Simulation summary

* tetragonal CrGa2 (#123): r2SCAN reflectance (450 nm) 55 %, reflectance (550 nm) 49 %, reflectance (633 nm) 46 %, reflectance (650 nm) 44 %
* La2PtAu3Sn4 (P-4m2): r2SCAN reflectance (450 nm) 50 %, reflectance (550 nm) 54 %, reflectance (633 nm) 55 %, reflectance (650 nm) 56 %
* tetragonal BiGa3La2Pd4 (#115): r2SCAN reflectance (450 nm) 40 %, reflectance (550 nm) 59 %, reflectance (633 nm) 64 %, reflectance (650 nm) 64 %
* Sc6As3PS2 (C2/m): r2SCAN reflectance (450 nm) 35 %, reflectance (550 nm) 34 %, reflectance (633 nm) 32 %, reflectance (650 nm) 31 %
* tetragonal ordered Pd3Sn0.75Ge0.25 (#123): r2SCAN reflectance (450 nm) 64 %, reflectance (550 nm) 68 %, reflectance (633 nm) 69 %, reflectance (650 nm) 68 %
* orthorhombic Au2In8Rh3 (#65): r2SCAN reflectance (450 nm) 49 %, reflectance (550 nm) 51 %, reflectance (633 nm) 56 %, reflectance (650 nm) 58 %
* rhombohedral AuBa3Pt8 (#160): r2SCAN reflectance (450 nm) 50 %, reflectance (550 nm) 55 %, reflectance (633 nm) 57 %, reflectance (650 nm) 56 %
* tetragonal Ga2IrLi2RhTi2 (#115): r2SCAN reflectance (450 nm) 54 %, reflectance (550 nm) 56 %, reflectance (633 nm) 55 %, reflectance (650 nm) 55 %
* monoclinic B2Ir2Rh (#11): r2SCAN reflectance (450 nm) 49 %, reflectance (550 nm) 49 %, reflectance (633 nm) 53 %, reflectance (650 nm) 53 %
* rhombohedral Ga3Ni4Ta (#166): r2SCAN reflectance (450 nm) 48 %, reflectance (550 nm) 47 %, reflectance (633 nm) 48 %, reflectance (650 nm) 49 %
* trigonal AgAl2Au2Ca (#164): r2SCAN reflectance (450 nm) 53 %, reflectance (550 nm) 64 %, reflectance (633 nm) 66 %, reflectance (650 nm) 66 %
* hexagonal HfSiTi (#189): r2SCAN reflectance (450 nm) 40 %, reflectance (550 nm) 51 %, reflectance (633 nm) 56 %, reflectance (650 nm) 56 %
* Pd3BiP (Imma): r2SCAN reflectance (450 nm) 54 %, reflectance (550 nm) 55 %, reflectance (633 nm) 52 %, reflectance (650 nm) 52 %
* hexagonal BaCu2Zn3 (#191): r2SCAN reflectance (450 nm) 63 %, reflectance (550 nm) 63 %, reflectance (633 nm) 69 %, reflectance (650 nm) 69 %
* tetragonal Ba2Ga5Ir2 (#123): r2SCAN reflectance (450 nm) 42 %, reflectance (550 nm) 39 %, reflectance (633 nm) 38 %, reflectance (650 nm) 37 %
* trigonal La2NO (#164): r2SCAN reflectance (450 nm) 19 %, reflectance (550 nm) 20 %, reflectance (633 nm) 22 %, reflectance (650 nm) 23 %
* tetragonal CaCu2P2 (#129): r2SCAN reflectance (450 nm) 36 %, reflectance (550 nm) 31 %, reflectance (633 nm) 35 %, reflectance (650 nm) 39 %
* tetragonal IrSc2Si2 (#127): r2SCAN reflectance (450 nm) 44 %, reflectance (550 nm) 44 %, reflectance (633 nm) 44 %, reflectance (650 nm) 44 %
* ScRuGa (P-62m): r2SCAN reflectance (450 nm) 51 %, reflectance (550 nm) 50 %, reflectance (633 nm) 52 %, reflectance (650 nm) 51 %
* tetragonal Al2MnRh (#123): r2SCAN reflectance (450 nm) 43 %, reflectance (550 nm) 45 %, reflectance (633 nm) 50 %, reflectance (650 nm) 51 %
* Ba2Au3InSb4 (P-4m2): r²SCAN+rVV10 reflectance (450 nm) 48 %, reflectance (550 nm) 50 %, reflectance (633 nm) 48 %, reflectance (650 nm) 48 %
* orthorhombic NiRh3Y4 (#47): r2SCAN reflectance (450 nm) 38 %, reflectance (550 nm) 42 %, reflectance (633 nm) 54 %, reflectance (650 nm) 56 %
* orthorhombic MgPt2 (#63): r2SCAN reflectance (450 nm) 60 %, reflectance (550 nm) 61 %, reflectance (633 nm) 62 %, reflectance (650 nm) 62 %
* tetragonal AgHf4In5 (#123): r2SCAN reflectance (450 nm) 50 %, reflectance (550 nm) 51 %, reflectance (633 nm) 53 %, reflectance (650 nm) 53 %
* orthorhombic CuLaRu (#74): r2SCAN reflectance (450 nm) 58 %, reflectance (550 nm) 56 %, reflectance (633 nm) 59 %, reflectance (650 nm) 60 %
* ZrTi2Ge (Cmcm): r2SCAN reflectance (450 nm) 48 %, reflectance (550 nm) 49 %, reflectance (633 nm) 52 %, reflectance (650 nm) 53 %
* hexagonal CaIn2 (#194): r2SCAN reflectance (450 nm) 66 %, reflectance (550 nm) 69 %, reflectance (633 nm) 69 %, reflectance (650 nm) 67 %
* tetragonal Nb8Ta (#139): r2SCAN reflectance (450 nm) 56 %, reflectance (550 nm) 52 %, reflectance (633 nm) 52 %, reflectance (650 nm) 53 %
* tetragonal GaHf2 (#140): r2SCAN reflectance (450 nm) 47 %, reflectance (550 nm) 40 %, reflectance (633 nm) 44 %, reflectance (650 nm) 45 %
* tetragonal N4Pa3Se (#123): r2SCAN reflectance (450 nm) 40 %, reflectance (550 nm) 34 %, reflectance (633 nm) 31 %, reflectance (650 nm) 30 %
* NiV2S4 (Fd-3m): r2SCAN reflectance (450 nm) 35 %, reflectance (550 nm) 34 %, reflectance (633 nm) 34 %, reflectance (650 nm) 33 %
* tetragonal Mg4PtRh3 (#139): r2SCAN reflectance (450 nm) 54 %, reflectance (550 nm) 61 %, reflectance (633 nm) 63 %, reflectance (650 nm) 63 %